DFT results

orthorhombic ordered Hg0.75Cd0.25Se (Pmn21), Se monovacancy; a hydrogen-like model (on r2SCAN+rVV10's band mass) (remark: a hydrogen-like estimate); HSE06 energy separation between the deepest anion vacancy level and the nearer band edge: 0.01 eV; HSE06 donor ionization energy: 0.00 eV